DFT results

Formula, Space group, Method, Remark, Result
Mn2Ta2CSi2, I4/mmm, HSE06, another spin order may be lower, magnetic moment 6.32 μB/formula unit
Ba7Tc8O24, Pm-3m, r2SCAN, -, magnetic moment per formula unit 0.00 μB
YThO2N, Ibca, r2SCAN, -, total spin moment per formula unit 0.00 μB
TiVMoAl, F-43m, r2SCAN, -, total spin moment 0.2 μB per formula unit
Sc3Co6Cd2In, C2/m, r2SCAN, another spin order may be lower, magnetic moment 5.00 μB/formula unit
ScCo4Be8, I4/mmm, r2SCAN, -, magnetic moment 0.00 μB per formula unit
FePt2Ni6, C2/m, r²SCAN+rVV10, -, total spin moment per formula unit 8.15 μB
Zr2Ni2Sn, P42/mnm, r2SCAN, -, total magnetic moment 0.00 μB per formula unit
PdCr2O4, I41/amd, r2SCAN, -, magnetic moment 4.00 μB/formula unit
ThOs4Sb12, Im-3, r2SCAN, -, total magnetic moment 0.00 μB per formula unit
NiPd3, Pm-3m, LDA, doubtful, magnetic moment 1.29 μB/formula unit
CsTlThCl6, F-43m, r²SCAN+rVV10, -, net magnetic moment 0.00 μB/formula unit
B2 TiCo, Pm-3m, PBE0, -, total magnetic moment 0.9 μB per formula unit
Ti5Cr, Cmmm, r2SCAN, -, net magnetic moment 0.00 μB per formula unit
Co3CuAl4, P4/mmm, r2SCAN, -, total magnetic moment 0.00 μB per formula unit
Cs3K2YF9, P-3m1, r2SCAN, -, magnetic moment 1.00 μB/formula unit
Rb2SiAs2, Ibam, HSE06, -, magnetic moment 0.00 μB/formula unit
CaCr2(P2O7)2, P1, r²SCAN+U, -, magnetic moment 0.00 μB per formula unit
K2Ce2NpS6, C2/m, r²SCAN+rVV10, -, total spin moment 5.00 μB/formula unit
Zn2GeSiN4, Pmn21, HSE06, -, total magnetic moment 0.00 μB per formula unit
CuGa3As2Se2, P-4m2, HSE06, -, magnetic moment per formula unit 0.00 μB
Sc7In3N2, I4/mmm, r2SCAN, -, total magnetic moment per formula unit 0.00 μB
Na3GaV2O4, C2/m, r2SCAN, -, total spin moment per formula unit 0.00 μB
ScCoPdIn, F-43m, r2SCAN, -, magnetic moment 0.00 μB/formula unit